DFT results

ZrCu₂Zn (111) (space group Fm-3m, cubic), top layer a half layer of Cu, then Zn and, on the other side, top layer a half layer of Cu, then Zr | r2SCAN meta-GGA | averaged surface energy E_surf: 1.94 J/m2 | mean tensile surface stress τ (in-plane average): 1.8 N/m
SnCd3SSe3 (space group R3m), at 1 GPa | SevenNet-l3i5 (machine-learned potential) | lowest ω_opt(Γ) (< 0 if imaginary): 40.11 cm^-1
PdAuF₅ (space group P-1, triclinic) | HSE06 hybrid DFT | optical dielectric constant: 3.45 | refraction index: 1.86 | optical anisotropy Δn: 0.329 | normal-incidence reflectance below the band gap: 0.090 | αe: 11.3 Å³ per formula unit
Ca₃Ir₄Ge₄ (space group I-43m, cubic) | r2SCAN meta-GGA | L* (CIELAB colour): 68 | CIELAB a*: -3 | CIE 1976 b* coordinate: 3 | CIE 1976 a,b chroma: 5
Sc₂Se₃ (space group C2/m, monoclinic), substitutional F on the Se site, 4i, frac. coords. 0.26 0 0.75, growth conditions minimizing the defect's E_form | r2SCAN with HSE06 band edges | defect formation energy at mid-gap: 0.35 eV
Rh₂MoO₆ (space group P4₂/mnm, tetragonal), conduction electrons | HSE06 with spin–orbit coupling | thermoelectric power (TEP) at 600 K with doping of 1e+18 per cubic centimetre: -450 μV/K | thermoelectric power (TEP) at 600 K with doping of 1e+19 per cubic centimetre: -356 μV/K | thermoelectric power (TEP) at 600 K with doping of 1e+20 per cubic centimetre: -176 μV/K | thermoelectric power (TEP) at 600 K with doping of 1e+21 per cubic centimetre: -99 μV/K
BaRhZn₄ (space group Pmma, orthorhombic) | r2SCAN meta-GGA | L* (CIELAB colour): 78 | CIELAB a*: 4 | CIE 1976 b* coordinate: 3 | CIE 1976 a,b chroma: 5
La₂IrCu₃ (space group Fmmm, orthorhombic) | r2SCAN meta-GGA | bandwidth of hyperbolic dispersion: 0.00 eV | avg. Im ε_inter for λ from 800 to 2500 nm: 33
RbNpS₂ (space group R-3m, rhombohedral) | r2SCAN+rVV10 | saturation magnetic polarisation Js: 0.41 T
Cu3Al (space group R-3m) | r2SCAN meta-GGA | bulk resistivity times mean free path along the axis where the product is largest: 8.74 ×10⁻¹⁶ Ω m²
Sr₂CdSe₂F₂ (space group P-4m2, tetragonal), keeping the Ba₂CdSe₂F₂ lattice | DD-r2SCANH | calculated smallest direct gap: 3.247 eV
Mn₂CrTaO₆ (space group R3, rhombohedral) | r2SCAN+U and HSE06 | optical dielectric constant: 4.81 | ionic permittivity: 17.0 | refraction index: 2.19 | optical anisotropy Δn: 0.013 | normal-incidence reflectance below the band gap: 0.140 | αe: 14.6 Å³ per formula unit
Nb₂CrMn (space group P4/mmm, tetragonal) | r2SCAN meta-GGA | Re(ε) at 633 nm: 13 | optical dielectric constant (imaginary part, 633 nm): 31
Magnéli phase V₇O₁₃, neutral vanadium vacancy, 2i, frac. coords. 0.22 0.78 0.55, μ_V at the V-rich limit | r2SCAN+U | ΔEf without atomic relaxation: 8.50 eV | ΔM_tot: -5 μB
TlHSe (space group I4mm, tetragonal) | DFT-LDA | ΔEf: -0.08 eV per atom
CaCuP (space group P6₃/mmc, hexagonal), hole carriers | r2SCAN with spin–orbit coupling (remark: The undoped crystal's own electrons and holes change the coefficient by 10 μV/K or more up to 10¹⁹ per cm³ at 300 K, up to 10²⁰ at 600 K and up to 10²⁰ at 900 K, and the second set's often at heavier doping and lower temperature too. Those values hang on the overlap, and on giving electrons and holes the same relaxation time. r2SCAN can close a real gap. HSE06 gives these bands a gap of 0.40 eV) | thermoelectric power (TEP) at 900 K with doping of 1e+18 per cubic centimetre: 24 μV/K | thermoelectric power (TEP) at 900 K with doping of 1e+19 per cubic centimetre: 28 μV/K | thermoelectric power (TEP) at 900 K with doping of 1e+20 per cubic centimetre: 57 μV/K
Nd₂MgSnO₆ (space group P2₁/c, monoclinic) | r2SCAN meta-GGA | second-order elastic constant C44: 104 GPa | second-order elastic constant C55: 84.6 GPa | second-order elastic constant C66: 74.4 GPa | second-order elastic constant C15: 1.5 GPa | second-order elastic constant C25: 1.3 GPa | second-order elastic constant C35: -2.1 GPa
ordered ZrSb₀.₅As₀.₅ (space group R3m, rhombohedral) | r2SCAN meta-GGA | density of states at the Fermi energy: 0.10 per eV per atom
Fe₂Pd₂Al (space group R-3m, rhombohedral) | PBEsol+DMFT | long-time d-shell moment in the paramagnet (maximum over sites): 2.581 μB | largest instantaneous d-electron local moment: 2.772 μB
rhombohedral MoS₂ (0001) with a BaF₂ (111) overlayer | r2SCAN+rVV10 | work of separation W_sep: 0.266 J/m2 | minimum interfacial distance: 2.92 Å | interfacial dipole: 0.132 eV
Ba₂Zn₂O₂TeSe (space group P3m1, trigonal) | r2SCAN meta-GGA | second-order elastic constant C11: 90.8 GPa | second-order elastic constant C12: 45.3 GPa | second-order elastic constant C13: 29.7 GPa | second-order elastic constant C33: 75.1 GPa | second-order elastic constant C44: 24.9 GPa | second-order elastic constant C14: 1.6 GPa
BiSnF₅ (space group C2/c, monoclinic) | HSE06 hybrid DFT | optical dielectric constant: 2.79 | refraction index: 1.67 | optical anisotropy Δn: 0.079 | normal-incidence reflectance below the band gap: 0.063 | αe: 12.5 Å³ per formula unit
ordered InAs₀.₈₇₅Sb₀.₁₂₅ (space group R3, rhombohedral), uniaxial strain ∥ [11-20]: +3% | GGA-PBEsol | cell volume per atom: 26.6 A^3/atom
In₇GaP₄As₄ (space group Pmm2, orthorhombic), substitutional S on the As site (next to 4 In), on 1 of 8 sublattice sites | AM05 | calculated energy of the lowest unoccupied state relative to the highest occupied state: 0.000 eV
Rb₂K₃AuO₂Te (space group Pmm2, orthorhombic) | r2SCAN meta-GGA | static dielectric constant: 7.2
NaSrLaF₆ (space group P3, trigonal) | r2SCAN meta-GGA | ΔEf: -4.09 eV per atom
MnSbO₄ (space group Cm, monoclinic) | r2SCAN+U | density of states at the Fermi level with spin-orbit coupling: 0.05 per eV per atom
ThPb₃ (space group Pm-3m, cubic) | r2SCAN meta-GGA | density of states at the Fermi level with spin-orbit coupling: 0.95 per eV per atom
K₂CdBr₄ (space group P2₁, monoclinic) | r2SCAN+rVV10 | average net Bader charge per K atom: 0.85 e | average net Bader charge per Cd atom: 0.99 e | average net Bader charge per Br atom: -0.67 e
Ca2CuIn8 (space group P4/mmm) | r2SCAN meta-GGA | absolute value of the nuclear quadrupole coupling constant of copper: 1.46 MHz | highest zero-field quadrupole resonance frequency of the Cu nuclei: 0.732 MHz
4H-SiC (space group P6₃mc, hexagonal), H at an interstitial site adjacent to H at an interstitial site | HSE06 hybrid DFT | total magnetisation (charge state +2): 0 μB | total magnetisation (charge state 0): 0 μB | total magnetisation (charge state -2): 0 μB
Zr₈Cu₃Zn (space group P4/mmm, tetragonal) | r2SCAN meta-GGA | Im ε_inter at ħω = 3 eV: 13 | Im ε_inter at ħω = 5 eV: 9.4